First-principles data

BaGaTaO5 (space group #15), p-type carriers; HSE06+SOC; (PF/τ)_max (300 K): 12 ×10¹⁰ W/(m K² s); (PF/τ)_max (600 K): 18 ×10¹⁰ W/(m K² s); (PF/τ)_max (900 K): 22 ×10¹⁰ W/(m K² s)